Simulation summary

1. orthorhombic gadolinium orthoaluminate: rigid-ion Morse (force field) cell volume V (20 atoms) 213.7 Å³
2. C8H5ClN2O6 (P-1, triclinic): rVV10 cell volume 484.0 Å³, number of atoms in the cell 44
3. Fe8Si (C2/m): r2SCAN conventional cell volume 415.4 Å³, number of atoms in the cell 36
4. Ag2GeTe3 (Cmc21): PBEsol volume of the conventional unit cell 727.4 Å³, number of formula units Z 4
5. HfZr2N3 (P-3m1, trigonal): MACE-MPA-0 (machine-learned potential) cell volume V 72.30 Å³, number of formula units Z 1
6. SnSiO4 (P21, monoclinic): SevenNet-0 (machine-learned potential) cell volume V (12 atoms) 188.0 Å³, volume per atom 15.67 Å³
7. yttrium sesquisulfide (Y2S3) (P-3m1, trigonal): PBEsol unit cell volume 112.8 Å³, number of formula units Z 1
8. PbGe3C2 (P3m1, trigonal): CHGNet 0.3.0 (machine-learned potential) (remark: doubtful: it relaxed to a cell whose proportions differ from the given one's by over 8%) cell volume V 112.2 Å³, number of atoms in the cell 6
9. scacchite (manganese dichloride): r2SCAN+U+rVV10 unit cell volume (hexagonal axes) 205.7 Å³, number of atoms in the cell 9
10. TiSiCSn (Pmm2, orthorhombic): vdW-DF-cx cell volume (Z = 1) 69.65 Å³
11. MgCdS2 (P1, triclinic): r2SCAN conventional cell volume 186.8 Å³, number of formula units Z 2
12. Cr3Si-type V3Ni: HSE06 cell volume V (Z = 2) 98.17 Å³
13. NaAgMgF4 (Imma): r2SCAN unit cell volume 385.6 Å³, number of atoms in the cell 28
14. Mg2Cd2HgSeTe4 (Cm, monoclinic): PET-OMAD-S (machine-learned potential) volume of the conventional unit cell (20 atoms) 652.4 Å³
15. GaZrSe (I4/mmm): r2SCAN+rVV10 volume of the conventional unit cell (Z = 4) 228.4 Å³
16. LiCuB2C2 (Imm2): PBEsol unit cell volume (Z = 4) 193.4 Å³, volume per atom 8.060 Å³
17. Lu5NiPb3 (P63/mcm, hexagonal): r2SCAN+rVV10 volume of the unit cell (Z = 2) 442.1 Å³
18. CoPtAgCu (Pmm2, orthorhombic): SevenNet-0 (machine-learned potential) volume of the conventional unit cell (Z = 1) 57.40 Å³
19. Pb7S3SeTe3 (R3m, rhombohedral): SevenNet-0 (machine-learned potential) unit-cell volume (hexagonal axes) 1299 Å³, number of atoms in the cell 42
20. antimony(III) sulfide (Sb2S3) (Fdd2, orthorhombic): TPSS cell volume V (40 atoms) 1212 Å³
21. AgBiSnS4 (Imma, orthorhombic): PBEsol cell volume (Z = 4) 669.9 Å³
22. Heusler Pd2MnSn: r2SCAN+D3 cell volume (Z = 4) 256.6 Å³
23. PbSrSn2O6 (P4/mmm, tetragonal): PBEsol unit cell volume 134.8 Å³, number of atoms in the cell 10, volume per atom 13.48 Å³
24. Sn5Ge3Pb2 (Cm, monoclinic): PBEsol unit-cell volume (20 atoms) 656.4 Å³